DFT results

| crystal | symmetry | theory | remark | net moment per formula unit [μB] |
|---|---|---|---|---|
| RhNi2Si6 | #71 | r²SCAN | - | 0.00 |
| Pd4CoNb | #38 | r²SCAN | - | 0.00 |
| PmKF4 | #123 | r²SCAN | 4f moments left out | 0.00 |
| rubidium oxide | #166 | vdW-DF3-opt2 | - | 0.00 |
| Cu2BeSnS4 | I-4 | HSE06 | - | 0.00 |
| BaZn2SnBi | P4/nmm | r²SCAN+rVV10 | - | 0.00 |
| AlB2-type vanadium diboride | #191 | r²SCAN0 | - | 0.00 |
| Pt5Pu | #160 | r²SCAN | - | 0.00 |